Crystal & Symmetry & Theory & SC gap [meV] & Relative width of the superconducting gap distribution [%] & London penetration length [nm] & ξ [nm] & Electronic specific heat coefficient γ including electron-phonon enhancement [mJ/(K² mol of formula units)] & DOS at EF summed over both spin channels [per eV per atom] \\
\hline
BaSi₆ & Cmcm, #63 & r²SCAN & 0.58 & 51 & 58 & 140 & 9.7 & 0.36 \\